Computed values

DFT (PBEsol) predicts that FeGa2Al6 (space group P-62m) has a unit-cell volume (9 atoms) of 138.6 Å³.
MACE-MPA-0 (machine-learned potential) gives orthorhombic BeCu₂PbSe₄ (space group Ama2) a unit-cell volume of 737.0 Å³ and a number of formula units Z of 4.
r2SCAN+rVV10 gives OF2 (space group Imm2) a unit-cell volume (Z = 2) of 83.52 Å³ and a volume per atom of 13.92 Å³.
hybrid DFT (HSE06) gives trigonal HfTiO (space group P3m1) a unit-cell volume of 41.05 Å³ and a number of formula units Z of 1.
r2SCAN+U+rVV10 gives orthorhombic CuReO₄ (space group Pbcn) a unit-cell volume of 277.9 Å³ and a number of atoms in the cell of 24.
rev-vdW-DF2 predicts that monoclinic NbWSe₄ (space group Cm) has a unit-cell volume (12 atoms) of 252.4 Å³.
DFT (PBE) predicts that trirutile Li₂GeF₆ has a unit-cell volume (18 atoms) of 195.1 Å³.
PET-OMat-S (machine-learned potential) predicts that tetragonal La₂Rh₄FeBi₃ (space group P4̄m2) (remark: not the ground state) has a unit-cell volume (Z = 1) of 223.5 Å³.
DFT (PBEsol) predicts that tetragonal ThCu₂Ge₂ (space group I4/mmm) has a unit-cell volume of 171.2 Å³ and a number of atoms in the cell of 10.
PET-OMat-S (machine-learned potential) gives β-Ga₂O₃ a unit-cell volume (20 atoms) of 220.0 Å³.
DFT (PBE) gives tetragonal PbTiO₃ (space group P4mm) (remark: doubtful: it relaxed to a cell whose proportions differ from the given one's by over 8%) a unit-cell volume of 70.33 Å³ and a number of formula units Z of 1.
DFT (r2SCAN) predicts that rhombohedral Mg₂InTaO₆ (space group R3) has a unit-cell volume (hexagonal axes) of 337.8 Å³ and a number of atoms in the cell of 30.
DFT (r2SCAN) gives tetragonal LaAgTiO₄ (space group P4/nmm) a unit-cell volume (14 atoms) of 186.9 Å³.
DFT (r2SCAN) predicts that tetragonal Ba₂CuSi₂O₇ (space group P4̄2₁m) has a unit-cell volume of 366.5 Å³ and a number of formula units Z of 2.
revPBE0+SOC gives trigonal BaCaAg₂As₂ (space group P3̄m1) a unit-cell volume (6 atoms) of 153.3 Å³.
DFT (r2SCAN) gives orthorhombic BaFeAl₄ (space group Pmma) a unit-cell volume of 253.8 Å³, a number of atoms in the cell of 12 and a volume per atom of 21.15 Å³.